Computed values

- rock-salt HfN (Fm-3m): PBE cell volume 94.12 Å³, number of formula units Z 4
- Ni2MnIn (Fm-3m): LDA cell volume (16 atoms) 203.2 Å³, volume per atom 12.70 Å³
- cubic K2SnCl6 (Fm-3m): PBEsol cell volume 976.1 Å³, number of atoms in the cell 36, volume per atom 27.11 Å³
- cubic intermetallic CaRuPdIn (F-43m): HSE06 cell volume (Z = 4) 289.9 Å³
- double perovskite Rb2NaInF6: LDA cell volume 606.8 Å³, number of formula units Z 4
- HfNiSi2 (P4/nmm): PET-OMat-S (machine-learned potential) cell volume (Z = 2) 119.4 Å³
- rhombohedral intermetallic Na5Sn2 (R-3m): r2SCAN cell volume (hexagonal axes) 564.1 Å³, number of formula units Z 3
- GeS (Imm2): r2SCAN+D4 cell volume (20 atoms) 526.2 Å³
- rhombohedral bismuth oxyfluoride (R-3m): vdW-DF3-opt2 cell volume (hexagonal axes) 278.3 Å³, number of formula units Z 6
- MnNi2In3 (P4/mmm): PBEsol cell volume 92.90 Å³, number of formula units Z 1
- tetragonal intermetallic Nb5Mn4Cu (P4/mmm): MACE-MPA-0 (machine-learned potential) cell volume (Z = 1) 146.8 Å³
- TlBiF4 (Immm): r2SCAN+rVV10 cell volume 379.4 Å³, number of formula units Z 4
- GaSbSe (P2/m): r2SCAN+rVV10 cell volume 325.6 Å³, number of formula units Z 4, volume per atom 27.13 Å³
- LaCuGa6 (P4/mmm): HSE06 cell volume 150.7 Å³, number of atoms in the cell 8
- orthorhombic intermetallic V3Li (Cmmm): HSE06 cell volume (Z = 2) 109.9 Å³, volume per atom 13.73 Å³
- monoclinic Al2Ga2NPAs2 (C2): PBEsol cell volume (Z = 2) 296.5 Å³, volume per atom 18.53 Å³
- TiO2(B) (C2/m): rigid-ion Morse (force field) (remark: doubtful: it relaxed to a cell whose proportions differ from the given one's by over 8%) cell volume (Z = 8) 294.0 Å³
- Al2TaNbO8 (P2): PBEsol cell volume 120.5 Å³, number of formula units Z 1
- t-lanthanum vanadate: r2SCAN cell volume 364.8 Å³, number of formula units Z 4
- orthorhombic C14H8O3 (P21212): r2SCAN+rVV10 cell volume (50 atoms) 467.0 Å³, volume per atom 9.340 Å³
- orthorhombic Cs2KNaS2 (cesium potassium sodium sulfide) (Ibam): r2SCAN+rVV10 cell volume 775.0 Å³, number of atoms in the cell 24, volume per atom 32.29 Å³
- tetragonal intermetallic TiNbZn6 (P4/mmm): optB86b-vdW cell volume (Z = 1) 118.8 Å³, volume per atom 14.84 Å³
- Ag2Al (Cmmm): r2SCAN cell volume (Z = 4) 197.6 Å³, volume per atom 16.47 Å³
- rhombohedral intermetallic LuYHg6 (R-3m): PBEsol cell volume (hexagonal axes) 530.1 Å³, number of atoms in the cell 24